Calculated properties

Within r2SCAN+rVV10, Cs2CeSe2I2 in I4/mmm is found to have an E_above_hull of 106 meV/atom, a cohesive energy Ec of 3.77 eV atom⁻¹, a volumetric mass density of 4.61 g/cc and an E_form (SOC) of -1.741 eV atom⁻¹.
Within r2SCAN+rVV10, monoclinic Tl3Nd2AcTe6 in No. 12 (remark: 4f levels left out) is found to have an E_above_hull of 12 meV/atom, a volumetric mass density of 7.06 g/cc and an E_form (SOC) of -1.234 eV atom⁻¹.